With r2SCAN with HSE06 band edges, we obtain for an oxygen substitutional on phosphorus in HgP2 [P4_32_12, #96] (8b site (0.02, 0.02, 0.63)) a zero-phonon transition energy for hole capture by the q = 0 defect of 0.93 eV, a reorganisation energy λ for hole capture by a centre of charge 0 of 0.42 eV, a mean phonon energy of the q → q + 1 hole-capture transition with q = 0 of 16 meV, a lower-bound estimate of the Huang–Rhys parameter S for hole trapping in charge state 0 of 26.6, a classical barrier ΔEb for non-radiative hole capture in the 0 charge state of 0.16 eV and an Eem (radiative h⁺ capture, initial charge 0) of 0.51 eV.
Calculations on Co3GeSi5 [P3m1, #156] with DFT (PBEsol) yield a volume of 12.8 Å^3/atom.
Calculations on a carbon substitutional on indium in c-In2O3 (24d site (0.28, 0, 0.25), growth conditions most favorable to the defect) with r2SCAN with HSE06 band edges yield a ΔEf(q = +1) with the Fermi energy at the VBM of -0.03 eV and a ΔEf(q = 0) with the Fermi energy at the VBM of 2.54 eV.
Calculations on MgNiO2 [I4_1/amd, #141] (at T = 300 K) with r2SCAN+U yield a size of cubic forces relative to harmonic forces in per cent for classical thermal motion of 15, a % of heat-carrying phonon scattering from 4ph processes of 6 and a wave-like tunneling share of κL in percent of 1.
Calculations on Cs2TiCl6 [Fm-3m] with r2SCAN+rVV10 yield a mean onsite force constant of the cesium atoms of 31 N/m, a mean onsite force constant of the titanium atoms of 205 N/m and a mean onsite force constant of the chlorine atoms of 73 N/m.
With r2SCAN meta-GGA, we obtain for Sr2Pd3PtSb4 [P-4m2, #115] a mass density of 8.33 g/cm³.
Calculations on Al(TeO3)F [P21/c] (at 300 K) with r2SCAN meta-GGA yield a lattice thermal conductivity (kL) of 9.1 W m-1 K-1, a κ_lat without phonon-isotope scattering of 9.3 W m-1 K-1, a phonon thermal conductivity κph in grains of size 100 nm of 5.6 W m-1 K-1, a phonon thermal diffusivity Dph of 3.7 mm²/s, a ρc_v of 2.49 MJ/(m³ K) and an anharmonic linewidth/frequency (heat-capacity-weighted, %) of 1.2.
With r2SCAN meta-GGA, we obtain for Ti3N [P6_222, #180] a mass density of 4.74 g/cm³, a decomposition energy (negative if stable) of 76 meV/atom, a cohesive energy per atom of 5.73 eV per atom and a DOS at EF of 0.51 per eV per atom.
Calculations on MnCoZn [P3m1, #156] with r2SCAN meta-GGA yield a mean Bader charge on manganese atoms of 0.37 e, a mean Bader charge on cobalt atoms of -0.30 e and a mean Bader charge on zinc atoms of -0.07 e.
Calculations on V2W [I4/mmm, #139] with LDA+SOC yield an electronic DOS in a window of about ±0.2 eV centered on the Fermi energy of 1.122 states/eV per atom and an average vF of 4.218 10⁵ m/s.
With HSE06+SOC, we obtain for electrons in BiInO3 [Pnma] a Seebeck coefficient (1e+18 cm⁻³ doping, 300 K) of -544 μV/K, a Seebeck coefficient (1e+19 cm⁻³ doping, 300 K) of -349 μV/K, a Seebeck coefficient (1e+20 cm⁻³ doping, 300 K) of -179 μV/K and a Seebeck coefficient (1e+21 cm⁻³ doping, 300 K) of -72 μV/K.
Calculations on La2ZrO5 [Pnma] with r2SCAN meta-GGA yield an elastic stiffness constant C44 of 76.6 GPa, an elastic stiffness constant C55 of 60.2 GPa and an elastic stiffness constant C66 of 58.8 GPa.
Calculations on CuScTe2 [R3m, #160] with r2SCAN meta-GGA yield a lowest optical-branch frequency at the BZ center (negative for an imaginary mode) of 27.29 cm-1.
With r2SCAN meta-GGA, we obtain for amorphous Zr70Si23P7 (remark: a learned potential made the glass) a ρ of 5.952 g/cm³, a mean coordination number of 11.823, an avg. bond length of 3.064 Å and an energy of formation ΔEf of -0.573 eV per atom.
Calculations on Na2Mn(SO4)2 [C2/c, #15] with r2SCAN+U yield a shear modulus μ of 27.0 GPa, a Young modulus of 67.6 GPa, a Poisson's ratio (μ) of 0.25, a mass density of 3.07 g/cm³, a modulus of hydrostatic compression of 43.9 GPa and a universal anisotropy index A^U of 0.43.
Calculations on diffusion of interstitial silver in SiO2 (α-quartz, +1 charge state) with RPA+ on HSE06's orbitals (remark: this method missed its lab check) yield an Em along [0 0 1] of 0.07 eV.
With r2SCAN with HSE06 band edges, we obtain for F on O's site in In(NO3)3 [Cc] (site 4a at 0.04 0.33 0.81) a zero-phonon transition energy for hole capture by the q = -1 defect of 2.76 eV and a classical barrier ΔEb for non-radiative hole capture in the -1 charge state of 0.17 eV.
Calculations on B on Si's site next to interstitial Co in diamond cubic Si [Fd-3m] with HSE06 hybrid DFT yield a complex binding energy (B_Si[-] + Co_i[+] → (B_Si–Co_i)[0], energy cost of separating the pair) of 0.45 eV.
Calculations on CsZn2(BO3)Cl2 [R32] with r2SCAN meta-GGA yield an energy above the convex hull of 11 meV/atom, a cohesive energy per atom of 4.37 eV per atom and a mass density of 3.14 g/cm³.
Calculations on SrRh3 [R-3m] with r2SCAN meta-GGA yield a PDOS(EF) of strontium 4d orbitals per eV per atom of Sr of 0.21 and a PDOS(EF) of rhodium 4d orbitals per eV per atom of Rh of 1.18.
With r2SCAN meta-GGA, we obtain for Pd7Cu [Fm-3m, #225] (remark: the magnetic order is undecided) a magnetization M of 0.22 μ_B/atom.
With r2SCAN meta-GGA, we obtain for CsSn4O8 [I4/m, #87] a N(EF) with SOC of 0.09 per eV per atom.
With r2SCAN meta-GGA, we obtain for LiCaGa4 [P-6m2, #187] a shortest Ga–Ga distance of 2.55 Å, a shortest Li–Ga distance of 2.83 Å and a shortest Ca–Ga distance of 3.02 Å.
With r2SCAN+rVV10, we obtain for TlLuSe2 [R-3m, #166] an in-plane electron effective mass m*ab of 1.1 mₑ and an effective electron mass in the c direction of 0.57 mₑ.